DFT results

* orthorhombic Li<sub>3</sub>CdSi [Cmcm]: r²SCAN formation energy -0.3 eV atom⁻¹
* monoclinic RhSbAs [P2<sub>1</sub>/c]: r2SCAN+rVV10 formation energy -0.6 eV atom⁻¹